SevenNet-l3i5 (machine-learned potential) run on orthorhombic La4BiSe2S in Fmmm finished: cell volume per atom = 29.9 Å^3/atom